Computed values

CrVO4-type vanadium(III) phosphate in Cmcm, #63 by r²SCAN+U => volume expansion upon Li insertion 9.5 %, average open-circuit voltage (OCV) for Li insertion 2.41 V, mean binding energy of lithium in the interstices 2.41 eV/atom, moles of Li atoms taken up per mole of host formula units 1, E_hull of the Li-filled phase (that phase excluded from the hull) -9 meV atom⁻¹